Computed values

Within r²SCAN + spin-orbit coupling, monoclinic aluminium tantalate (AlTaO₄) (P2₁/c) is found to have a r2SCAN band gap with spin-orbit coupling of 2.88 eV.

ZrPd5 (C2/m) was studied in r²SCAN, where its mean Bader effective charge Q_B of Zr equals 1.83 e and its mean Bader effective charge Q_B of Pd equals -0.37 e.

Mg2ZnSb2 (P3m1) was studied in r²SCAN, where its heat of formation equals -0.3 eV atom⁻¹.

PbEuTe2 (P4/mmm) was studied in r²SCAN+rVV10, where its magnitude of the Eu spin magnetic moment with spin-orbit coupling equals 6.84 Bohr magnetons.

Within r²SCAN, tetragonal Cs₂PdI₂Cl₄ (I4/mmm) is found to have a per-axis u_rms of Cl at T = 0 K of 6.4 pm, a per-axis u_rms of Cl at T = 300 K of 15.4 pm, a per-axis u_rms of Pd at T = 0 K of 4.3 pm, a per-axis u_rms of Pd at T = 300 K of 12.2 pm, a per-axis u_rms of I at T = 0 K of 4.9 pm and a per-axis u_rms of I at T = 300 K of 15.4 pm.

triclinic PuP₄O₁₂ (P1̄) was studied in r²SCAN, where its Pu local moment equals 3.60 Bohr magnetons.

rhombohedral platinum diselenide (PtSe₂) (R3̄m) was studied in r²SCAN+rVV10, where its platinum 5d occupation number per atom equals 8.4, its normalized first moment of the occupied Pt 5d projected density of states about the VBM equals -4.13 eV, its selenium 4p occupation number per atom equals 4.3 and its normalized first moment of the occupied Se 4p projected density of states about the VBM equals -3.47 eV.

Within r²SCAN, orthorhombic Sr₄IrSn₈ (Pmm2) is found to have an Ir–Sn nearest-neighbor distance of 2.61 Å, a nearest-neighbour spacing d(Sn–Sn) of 2.96 Å and a Sr–Sn nearest-neighbor distance of 3.35 Å.

Within EAM (force field), δ-Pd₂Al₃ (P3̄m1) (biaxial ε_∥ = -1%, (112̄0) plane) is found to have a softest optical mode frequency at q = 0 (negative if unstable) of 72.26 1/cm.

Within r²SCAN+rVV10, tetragonal Sn (110) on orthorhombic Fe₃Al₂Si₄ (010) is found to have a work of separation of 2.15 J/m², a shortest film–substrate distance of 2.53 Å and a contact potential difference Φ(Sn) − Φ(Fe₃Al₂Si₄) of 0.460 eV.

Within r²SCAN, tetragonal Hg₃BeS₄ (I4̄2m) is found to have a K_0 of 67 GPa.

Within r²SCAN0, cubic double perovskite Ba₂YbTaO₆ is found to have a calculated bandgap of 6.2 eV.

orthorhombic La₃B₄ (Immm) was studied in r²SCAN, where its K_0 equals 63 GPa.

Within r²SCAN+rVV10, Ni5SnTe2 (I4/mmm) is found to have a calculated bandgap of 0.0 eV.

Within r²SCAN, tetragonal Pd₇GeAs₂ (I4/mmm) is found to have a Pd 4d partial density of states at the Fermi level per eV per Pd atom of 0.24, a Ge 4s partial density of states at the Fermi level per eV per Ge atom of 0.053, a Ge 4p partial density of states at the Fermi level per eV per Ge atom of 0.34, an As 4s partial density of states at the Fermi level per eV per As atom of 0.031 and an As 4p partial density of states at the Fermi level per eV per As atom of 0.42.

trigonal La₂TeS₂ (P3̄m1) was studied in r²SCAN+rVV10 shifted to the HSE06 gap, where its lowest photon energy with direct absorption coefficient α_dir ≥ 1 μm⁻¹ equals 3.24 eV, its calculated excess of the optical onset over the energy gap equals 0.63 eV, its lowest photon energy with direct absorption coefficient α_dir ≥ 10 μm⁻¹ equals 3.52 eV, its absorption coefficient at 589 nm from direct transitions equals 0.00 per μm and its photovoltaic efficiency limit of a 0.5 μm film from direct optical transitions equals 2.1 %.

hexagonal Hf₃CoNi₂Al₃ (P6̄2m) was studied in r²SCAN, where its resistivity × MFP, worst axis equals 43.9 ×10⁻¹⁶ Ω m².

Within r²SCAN + spin-orbit coupling, vacancy-ordered double perovskite cesium hexaiodotellurate (remark: The undoped crystal's own electrons and holes change the coefficient by 10 μV/K or more up to 10¹⁸ per cm³ at 900 K, and the second set's often at heavier doping and lower temperature too. Those values hang on the gap, and on giving electrons and holes the same relaxation time. r2SCAN usually makes a gap too narrow. HSE06 gives these bands a gap of 1.58 eV) is found to have an intrinsic carrier concentration n_i at T = 900 K of 1e+17 cm⁻³.

Within r²SCAN, tetragonal LaPdGeP (P4/nmm) is found to have an interband part of Im ε(ω) at a photon energy of 3 eV of 10 and an interband part of Im ε(ω) at a photon energy of 5 eV of 7.9.

Within r²SCAN, rhombohedral AgBiSe2 (R-3m) is found to have a static dielectric constant κ of 84.

Within HSE, orthorhombic BaGeN₂ (Pbca) is found to have a calculated minimum direct band gap of 3.82 eV, a ρ of 6.30 g/cm3 and a formation energy ΔE_cp relative to the most competing phases of 61 meV atom⁻¹.

monoclinic BaMg₃TiN₄ (Cm) was studied in r²SCAN + spin-orbit coupling, where its r2SCAN band gap with spin-orbit coupling equals 2.64 eV.

trigonal Mg₂As₂Te₂S₃ (P3̄m1) was studied in HSE06+D3, where its calculated minimum direct band gap equals 1.72 eV, its ρ equals 4.88 g/cm3 and its formation energy ΔE_cp relative to the most competing phases equals 58 meV atom⁻¹.

Bi4Cu4O4S5 (P4/mmm) was studied in r²SCAN+rVV10, where its heat of formation equals -0.7 eV atom⁻¹.